DFT results

formula, space group, theory, result
LaScNi2Sn2 intermetallic, P-3m1, PET-OMAD-S (machine-learned potential), unit cell volume (6 atoms) 121.8 Å³
NbTi intermetallic, Pm-3m, DFT (PBEsol), unit cell volume 33.48 Å³; number of formula units Z 1
AgAu2Sn intermetallic, F-43m, DFT (PBEsol), unit cell volume (Z = 4) 295.9 Å³; volume per atom 18.49 Å³
Mg2TiVIr2Zn2, P-4m2, DFT (PBEsol), unit cell volume (8 atoms) 115.9 Å³
Cs2LaNpS4 (cesium lanthanum neptunium sulfide), P-3m1, r²SCAN+rVV10, unit cell volume 250.6 Å³; number of atoms in the cell 8; volume per atom 31.32 Å³
Rb2Se, Fdd2, r2SCAN meta-GGA, unit cell volume (24 atoms) 990.5 Å³
HfTi2B6 (hafnium titanium boride), P6/mmm, r2SCAN meta-GGA, unit cell volume (Z = 1) 80.73 Å³
L11 PdAg, R-3m, r2SCAN meta-GGA, "unit cell volume (hexagonal axes, Z = 3) 95.88 Å³; volume per atom 15.98 Å³"
Y17Fe6SbO36, P1, r²SCANh, unit cell volume 799.8 Å³; number of atoms in the cell 60
antimony trisulfide, C2/m, DFT-LDA, unit cell volume (Z = 4) 458.8 Å³; volume per atom 22.94 Å³
MgZnO2 (magnesium zinc oxide), P4/mmm, PW91, unit cell volume 39.38 Å³; number of atoms in the cell 4
In3Ga4BP8, P3m1, PET-OMAD-S (machine-learned potential), unit cell volume (Z = 1) 334.9 Å³
La2BiSe (lanthanum bismuth selenide), R-3m, r²SCAN+rVV10, "unit cell volume (hexagonal axes, 12 atoms) 385.2 Å³; volume per atom 32.10 Å³"
KBiZr2O6 (potassium bismuth zirconium oxide), R3, BEEF-vdW, "unit cell volume (hexagonal axes, 30 atoms) 446.4 Å³"
PrPt3Cu2 intermetallic, P6/mmm, r2SCAN meta-GGA, unit cell volume (Z = 1) 103.0 Å³
La2Cu8AlIn intermetallic, Immm, SevenNet-0 (machine-learned potential), unit cell volume 411.1 Å³; number of formula units Z 2; volume per atom 17.13 Å³
MgBiVO5, P21/c, DFT (PBEsol), unit cell volume 444.2 Å³; number of atoms in the cell 32
Mn7Si3O14, P21, r²SCAN+U, unit cell volume 550.1 Å³; number of atoms in the cell 48
MnNi2Zn2 intermetallic, R-3m, r2SCAN meta-GGA, "unit cell volume (hexagonal axes, 30 atoms) 364.8 Å³"
Y2FeCo3 intermetallic, P63/mmc, DFT (PBEsol), unit cell volume (12 atoms) 178.4 Å³
Sn5Si (tin silicide), P-62m, HSE06 hybrid DFT, unit cell volume 150.1 Å³; number of formula units Z 1; volume per atom 25.02 Å³
tetragonal YC2, I4/mmm, PET-OMAD-S (machine-learned potential), unit cell volume 80.77 Å³; number of atoms in the cell 6
Tl24CaHg7Br40 (thallium calcium mercury bromide), I-4m2, HSEsol, unit cell volume (Z = 2) 4581 Å³
Bi3GaO6 (bismuth gallium oxide), Cmc21, HSE06 hybrid DFT, unit cell volume (40 atoms) 631.2 Å³